Compound  Symmetry  Method  Result
Cs2PdSe2  Immm  WC  conventional cell volume 314.1 Å³; number of atoms in the cell 10; volume per atom 31.41 Å³
Gd2PtAs2  P63/mmc  DFT (r2SCAN)  volume of the unit cell 227.9 Å³; number of atoms in the cell 10
strontium metaborate (SrB2O4)  No. 5  r2SCAN+rVV10  cell volume (14 atoms) 168.4 Å³
Cu2Se3S  No. 4  DFT (r2SCAN)  unit cell volume 221.4 Å³; number of formula units Z 2
Ge3Si  P21/m  DFT-PBEsol  cell volume V 351.5 Å³; number of formula units Z 4
GaAl7As8  No. 25  hybrid DFT (HSE06)  unit-cell volume (16 atoms) 365.8 Å³
TiMo2CrN4  No. 156  DFT-PBEsol  unit cell volume (Z = 1) 73.93 Å³; volume per atom 9.241 Å³
L12 ScGa3  No. 221  DFT-PBE  unit cell volume (Z = 1) 70.16 Å³; volume per atom 17.54 Å³
InGaTe2  No. 23  r2SCAN+rVV10  unit cell volume 479.0 Å³; number of atoms in the cell 16; volume per atom 29.94 Å³
thortveitite-type Mn2P2O7  C2/m  DFT-PBEsol  unit cell volume (Z = 2) 250.1 Å³
LaYAl2O6  No. 44  r2SCAN+rVV10  volume of the unit cell 209.3 Å³; number of formula units Z 2
Cd2SiS4  No. 121  DFT (r2SCAN)  unit cell volume 346.8 Å³; number of formula units Z 2
FeCoAl2  Fm-3m  DFT (r2SCAN)  volume of the conventional unit cell 181.5 Å³; number of formula units Z 4; volume per atom 11.34 Å³
La4Se3S  No. 221  PET-OMat-S (machine-learned potential)  cell volume V 221.6 Å³; number of formula units Z 1; volume per atom 27.71 Å³
CaAgGa3  No. 107  DFT (r2SCAN)  cell volume (10 atoms) 200.4 Å³; volume per atom 20.04 Å³
Cs2CdGe  No. 194  DFT (r2SCAN)  unit-cell volume (8 atoms) 439.4 Å³; volume per atom 54.92 Å³